Calculated properties

Compound; Space group; Theory; EFG tensor eigenvalue V_zz for Cr [×10²¹ V/m²]; η of the EFG at Cr; Cr NQCC (absolute value) [MHz]; Highest Cr NQR frequency [MHz]; EFG tensor eigenvalue V_zz for Al [×10²¹ V/m²]; η of the EFG at Al
CrAuAl2; P4/mmm, No. 123; r2SCAN meta-GGA; -0.71; 0.70; 2.58; 1.39; 1.48; 0.22